Computed values

Within r²SCAN+SOC, electrons as charge carriers in Mg<sub>6</sub>ZrO<sub>8</sub> (Fm-3m, No. 225) is found to have a thermopower at 300 K for a doping level of 1e+18 cm⁻³ of -369 μV/K, a thermopower at 300 K for a doping level of 1e+19 cm⁻³ of -182 μV/K, a thermopower at 300 K for a doping level of 1e+20 cm⁻³ of -50 μV/K and a thermopower at 300 K for a doping level of 1e+21 cm⁻³ of -72 μV/K.
Electrons as charge carriers in Mg<sub>2</sub>Te<sub>3</sub>O<sub>8</sub> (C2/c, No. 15) was studied in HSE06+SOC, where its thermopower at 300 K for a doping level of 1e+18 cm⁻³ equals -656 μV/K, its thermopower at 300 K for a doping level of 1e+19 cm⁻³ equals -459 μV/K, its thermopower at 300 K for a doping level of 1e+20 cm⁻³ equals -273 μV/K and its thermopower at 300 K for a doping level of 1e+21 cm⁻³ equals -112 μV/K.
SnS (P-1) was studied in r²SCAN+rVV10, where its elastic stiffness constant C<sub>11</sub> equals 70.7 GPa, its elastic stiffness constant C<sub>12</sub> equals -1.5 GPa, its elastic stiffness constant C<sub>13</sub> equals 8.9 GPa, its elastic stiffness constant C<sub>22</sub> equals 45.9 GPa, its elastic stiffness constant C<sub>23</sub> equals 6.3 GPa and its elastic stiffness constant C<sub>33</sub> equals 50.4 GPa.
Within r²SCAN+U, CaTiF<sub>5</sub> (C2/c, No. 15) is found to have a one-dimensional rms displacement of Ca atoms at 298 K of 0.088 angstrom, a one-dimensional rms displacement of Ti atoms at 298 K of 0.079 angstrom and a one-dimensional rms displacement of F atoms at 298 K of 0.145 angstrom.
C<sub>9</sub>H<sub>9</sub>BrN<sub>2</sub>O<sub>4</sub> (P-1, No. 2) was studied in r²SCAN+SOC, where its valence-band spin-splitting energy equals 0.00 meV, its spin-splitting parameter α of the valence band equals 0.00 eV Å, its spin splitting Δ<sub>CB</sub> equals 0.00 meV and its conduction-band spin-splitting constant α equals 0.00 eV Å.
Within DFT-r2SCAN, Gd2Mo2C3 (C2/m) is found to have an elastic stiffness constant C<sub>11</sub> of 277 GPa, an elastic stiffness constant C<sub>12</sub> of 105 GPa, an elastic stiffness constant C<sub>13</sub> of 115 GPa, an elastic stiffness constant C<sub>22</sub> of 264 GPa, an elastic stiffness constant C<sub>23</sub> of 65.6 GPa and an elastic stiffness constant C<sub>33</sub> of 341 GPa.
Within DFT-HSE06, the XPS Ru 3d5/2 signal of Y<sub>2</sub>Ru<sub>2</sub>O<sub>7</sub> pyrochlore is found to have a core-level-to-VBM binding energy difference of 279.64 eV.
Ba<sub>2</sub>MgPd<sub>4</sub>Ga<sub>3</sub> (P-4m2, No. 115) was studied in DFT-r2SCAN, where its interband imaginary permittivity ε″ at 3 eV equals 6.8 and its interband imaginary permittivity ε″ at 5 eV equals 4.8.
Within r²SCAN+rVV10 with HSE06 band edges, SnS<sub>2</sub>/GeBi<sub>2</sub>Te<sub>4</sub> bilayer (remark: this method failed a lab check: barrier for holes) is found to have a valence band offset of GeBi<sub>2</sub>Te<sub>4</sub> with respect to SnS<sub>2</sub> of 1.84 eV.
Within DFT-r2SCAN, HfPt<sub>2</sub>Zn (Fm-3m, No. 225) is found to have a reflectivity (450 nm) of 27 %, a reflectivity (550 nm) of 39 %, a reflectivity (633 nm) of 76 % and a reflectivity (650 nm) of 79 %.
Experimentally, EuTe (Fm-3m) has a C44 of 16.3 GPa (77.6 K). Within DFT-r2SCAN, rock-salt EuTe (Fm-3m) is found to have a single-crystal elastic constant C33 of 93.7 GPa, a single-crystal elastic constant C44 of 17.2 GPa and a single-crystal elastic constant C66 of 17.2 GPa.
ScHf5N4 (C2/m) was studied in PET-OMat-S (machine-learned potential), where its min. optical phonon freq. at Γ (imag. as negative) equals 92.15 1/cm.
Within r²SCAN+rVV10, C<sub>17</sub>H<sub>7</sub>BrMnNO<sub>4</sub> (P-1, No. 2) is found to have a cell volume per atom of 11.6 Å³/atom.
Within r²SCAN+rVV10, a 2D slab of SnGeSe<sub>3</sub> (P-31m, No. 162) (number of layers: 1) is found to have a cleaving energy of 0.31 J/m2.
K2Cr2O7 (C2/c) was studied in DFT-r2SCAN, where its K-projected mean phonon frequency equals 115 1/cm, its Cr-projected mean phonon frequency equals 432 1/cm and its O-projected mean phonon frequency equals 429 1/cm.
Within DFT-r2SCAN, Y<sub>2</sub>Pt<sub>8</sub>Sb (Amm2, No. 38) is found to have an Y 4d PDOS at E<sub>F</sub> (states/eV/Y atom) of 0.26, a Pt 5d PDOS at E<sub>F</sub> (states/eV/Pt atom) of 0.35, a Sb 5s PDOS at E<sub>F</sub> (states/eV/Sb atom) of 0.062 and a Sb 5p PDOS at E<sub>F</sub> (states/eV/Sb atom) of 0.29.
Within DFT-r2SCAN, Ag<sub>4</sub>Au<sub>3</sub>In<sub>2</sub> (P-1, No. 2) is found to have a mean Bader effective charge Q<sub>B</sub> of Ag of 0.04 e, a mean Bader effective charge Q<sub>B</sub> of Au of -0.49 e and a mean Bader effective charge Q<sub>B</sub> of In of 0.65 e.
Within DFT-r2SCAN, Sr<sub>2</sub>La<sub>3</sub>Si<sub>7</sub> (P-62m, No. 189) is found to have a 5d-projected electron count per La site in the occupied bands of 2.4, an occupied La 5d band center relative to the Fermi level of -2.33 eV, a 4f-projected electron count per La site in the occupied bands of 0.2, an occupied La 4f band center relative to the Fermi level of -1.78 eV, a 3p-projected electron count per Si site in the occupied bands of 3.0 and an occupied Si 3p band center relative to the Fermi level of -3.09 eV.
The 193Ir Mössbauer spectrum of Ti5MnIr6 (P2/m) was studied in DFT-r2SCAN, where its site-averaged isomer shift δ<sub>IS</sub> (rel. to Ir metal) equals 1.16 mm/s.
Within DFT (LDA), a (110)-oriented surface of RuCoNi (I4mm, No. 107) (slab thickness = 10.8 Å) (remark: doubtful: it includes the strain energy of another functional's geometry) is found to have a surface energy γ of 3.40 J/m2.
Within DFT-HSE06, ordered Mg<sub>0.4</sub>Hg<sub>0.6</sub>S (I-4m2, No. 119) is found to have a theoretical energy gap of 1.65 eV.
TaWNb<sub>2</sub>S<sub>8</sub> (P3m1, No. 156) was studied in SCAN+rVV10, where its formation energy per atom equals -1.13 eV/atom.
Y<sub>2</sub>RhSb (Amm2, No. 38) was studied in DFT-r2SCAN, where its Re ε<sub>r</sub> at 633 nm wavelength equals 6.6 and its imaginary part of the relative permittivity at 633 nm equals 16.
Within WC, HfRu<sub>3</sub>C (Pm-3m, No. 221) is found to have an electronic density of states near the Fermi level (within about 0.2 eV) of 0.291 states/eV per atom.
Within DFT-r2SCAN, V<sub>12</sub>MoRu<sub>3</sub> (P4/mmm, No. 123) is found to have a V 3d PDOS at E<sub>F</sub> (states/eV/V atom) of 0.63, a Mo 4d PDOS at E<sub>F</sub> (states/eV/Mo atom) of 0.35 and a Ru 4d PDOS at E<sub>F</sub> (states/eV/Ru atom) of 0.22.
Within DFT-PBEsol, ordered Al<sub>0.4</sub>In<sub>0.2</sub>Ga<sub>0.4</sub>As (Cm, No. 8) (+2.4% (010) biaxial strain, out-of-plane dimension fixed) (remark: without LO-TO splitting) is found to have an ω<sub>max</sub>(Γ) of 335 1/cm.
C<sub>13</sub>H<sub>13</sub>N<sub>5</sub>S (P-1, No. 2) was studied in r²SCAN+rVV10, where its splitting of the top two valence bands equals 0.00 eV.
HfPd<sub>5</sub>Tl<sub>2</sub> (I4/mmm, No. 139) was studied in DFT-r2SCAN, where its net magnetic moment μ equals 0.00 μ_B/atom.
Within DFT-r2SCAN, La<sub>3</sub>Y<sub>2</sub>Pd<sub>2</sub> (C2/m, No. 12) is found to have an elastic stiffness constant C<sub>44</sub> of 22.0 GPa, an elastic stiffness constant C<sub>55</sub> of 11.8 GPa, an elastic stiffness constant C<sub>66</sub> of 28.2 GPa, an elastic stiffness constant C<sub>15</sub> of -4.9 GPa, an elastic stiffness constant C<sub>25</sub> of -1.9 GPa and an elastic stiffness constant C<sub>35</sub> of -2.4 GPa.
C<sub>2</sub>H<sub>4</sub>B<sub>7</sub>N<sub>7</sub> (Pm, No. 6) was studied in DFT-HSE06, where its theoretical minimum vertical gap between the valence and conduction bands equals 5.81 eV.
Experiment gives RhSi (cubic, P213) a density of 8.513 g/cm³. RhSi (P6<sub>3</sub>/mmc, No. 194) was studied in DFT-r2SCAN, where its crystallographic density D<sub>x</sub> equals 7.45 g/cc, its E<sub>hull</sub> (compound itself excluded from the hull) equals 192 meV per atom, its atomization energy per atom equals 5.71 eV/atom and its total density of states (TDOS) at E<sub>F</sub> equals 0.34 per eV per atom.
Within DFT-r2SCAN, Cd substituting for Ag in Sc3AgIn2 (P-3m1) (1 in 6) is found to have a lattice parameter along the a axis of 4.971 angstrom, a c-axis lattice parameter of 12.18 angstrom, an average distance from the impurity site to the 14 nearest atoms of 3.248 angstrom and a relative change in mean atomic volume of 0.393 %.